AlMgCsF₆ (space group Imma) by r2SCAN+rVV10 -> unit cell volume 500.8 Å³, number of atoms in the cell 36
LuSbI6 (space group C2) by HSE06+D3(BJ) -> cell volume (16 atoms) 624.5 Å³, volume per atom 39.03 Å³
Ta₇Ti (space group P4/mmm) by DFT (PBEsol) -> cell volume V (Z = 1) 139.8 Å³, volume per atom 17.47 Å³
Ag2HgGeSe2Te2 (space group Fmm2) by DFT (PBEsol) -> unit cell volume 912.1 Å³, number of formula units Z 4, volume per atom 28.50 Å³
AlIn₅Sb₆ (space group Cm) by DFT (PBE) -> cell volume V (Z = 2) 850.6 Å³
CdSiH₆ (space group R3̄) by MS2 -> unit cell volume (hexagonal axes, Z = 3) 225.2 Å³
Ni7Ag2 (space group P-62m) by r2SCAN meta-GGA -> unit cell volume (Z = 1) 111.0 Å³
CuAlOTe (space group P4/nmm) by r2SCAN+rVV10 -> conventional cell volume 124.7 Å³, number of atoms in the cell 8